Calculated properties

compound & space group & case & theory & median free path of the heat carriers [nm] & median v$_g$ (heat carriers) [km s⁻¹] & median phonon lifetime (heat-carrying modes) [ps] \\
\hline
PdNb2O6 & C2/c & at 300 K & r²SCAN & 34 & 2.9 & 10 \\
K2PdSe2 & Immm & at 300 K & r²SCAN+rVV10 & 19 & 2.1 & 8.0 \\
CuRhGeS4 & Imma & at 600 K & r²SCAN & 64 & 3.2 & 17 \\
hexagonal CrBeDy$_3$S$_7$ & P6$_3$ & temp. 300 K & r²SCAN & 44 & 2.4 & 14 \\
monoclinic CdCa$_2$TeO$_6$ & P2$_1$/c & temp. 300 K & r²SCAN & 18 & 3.0 & 4.9 \\
tetragonal Mn$_2$SrBaO$_5$ & P4/mmm & temp. 600 K & r²SCAN+U & 18 & 3.3 & 5.7 \\
ZrGeO4 & I41/a & at 300 K & r²SCAN & 34 & 3.7 & 7.9 \\
CaPt(BO3)2 & R-3 & at 600 K & r²SCAN & 26 & 3.3 & 7.1 \\